DFT results

When MnGa4 (space group Im-3m, no. 229) is calculated with PET-OMat-S (machine-learned potential), the volume of the unit cell is 176.6 Å³, the number of atoms in the cell is 10 and the volume per atom is 17.66 Å³.
We ran r²SCAN on HfBe2 (space group P63/mmc, no. 194) and found that its volume of the unit cell (6 atoms) is 78.30 Å³.
When Na11Sb3S16 (space group P1, no. 1) is calculated with r²SCAN, the volume of the unit cell (Z = 1) is 755.7 Å³.
We ran GGA-PBEsol on CoNi3Al4 (space group Pmmm) and found that its volume of the unit cell is 92.87 Å³ and its number of formula units Z is 1.
When CoMg4 (space group Pm-3m) is calculated with HSE, the volume of the unit cell is 108.4 Å³ and the number of atoms in the cell is 5.
We ran r²SCAN on BaPt5Ge12 (space group C2/m, no. 12) and found that its volume of the unit cell is 1372 Å³ and its number of atoms in the cell is 72.
We ran r²SCAN on La2Al3SiH2 (space group P1, no. 1) and found that its volume of the unit cell is 145.3 Å³, its number of atoms in the cell is 8 and its volume per atom is 18.16 Å³.
We ran LDA on Zn4SSeTe2 (space group P-42m) and found that its volume of the unit cell is 189.1 Å³, its number of atoms in the cell is 8 and its volume per atom is 23.63 Å³.
When Ca2HfFeO6 (space group Fm-3m, no. 225) is calculated with CHGNet 0.3.0 (machine-learned potential), the volume of the unit cell (40 atoms) is 500.5 Å³ and the volume per atom is 12.51 Å³.
We ran MACE-MPA-0 (machine-learned potential) on Ti3W9Al4 (space group C2, no. 5) and found that its volume of the unit cell (Z = 2) is 498.8 Å³ and its volume per atom is 15.59 Å³.
We ran GGA-PBE on fcc Al and found that its volume of the unit cell is 66.20 Å³ and its number of atoms in the cell is 4.
We ran r²SCAN on Sc6HfZrO2 (space group Cm) and found that its volume of the unit cell is 380.8 Å³, its number of atoms in the cell is 20 and its volume per atom is 19.04 Å³.
We ran r²SCAN on Hf14ZrNbO32 (space group P1) and found that its volume of the unit cell (48 atoms) is 553.4 Å³.
When PdMoO4 (space group P2/c) is calculated with PET-OMat-S (machine-learned potential), the volume of the unit cell is 142.7 Å³, the number of formula units Z is 2 and the volume per atom is 11.89 Å³.
We ran HSE on K2MgI4 (space group Cmmm, no. 65) and found that its volume of the unit cell (14 atoms) is 658.8 Å³.
We ran BEEF-vdW on CdCl2-type CoCl2 and found that its volume of the unit cell (hexagonal axes, 9 atoms) is 204.1 Å³.
When Ru2AgCu3 (space group Amm2, no. 38) is calculated with GGA-PBEsol, the volume of the unit cell (12 atoms) is 157.9 Å³.
When Au2GeS3 (space group Cc) is calculated with vdW-DF3-opt1, the volume of the unit cell (24 atoms) is 520.0 Å³ and the volume per atom is 21.67 Å³.
When AsP (space group P21/m, no. 11) is calculated with r2SCAN+D3(BJ), the volume of the unit cell (Z = 2) is 91.51 Å³ and the volume per atom is 22.88 Å³.
When Ti4Cu2N (space group Fd-3m) is calculated with r²SCAN, the volume of the unit cell is 1482 Å³ and the number of atoms in the cell is 112.
When SrLaPd6Au4 (space group Immm, no. 71) is calculated with r²SCAN, the volume of the unit cell is 469.6 Å³ and the number of formula units Z is 2.
When orpiment (As2S3) is calculated with vdW-DF3-opt2, the volume of the unit cell is 452.2 Å³ and the number of atoms in the cell is 20.
We ran PET-OMat-S (machine-learned potential) on NaLi2CuHfSe4 (space group P-42m, no. 111) and found that its volume of the unit cell is 238.7 Å³ and its number of formula units Z is 1.
We ran LDA on RbMgBi (space group P4/nmm, no. 129) and found that its volume of the unit cell (Z = 2) is 200.1 Å³ and its volume per atom is 33.35 Å³.